DFT results

Mn3Mg2O8 (space group R-3m) | r²SCAN+U | mass density: 4.30 g/cm^3
In3MgSr (space group I-4m2) | r2SCAN meta-GGA | mass density: 5.43 g/cm^3 | E_hull (compound itself excluded from the hull): -17 meV/atom | cohesive energy (E_coh): 2.58 eV atom⁻¹ | Fermi-level density of states: 0.23 per eV per atom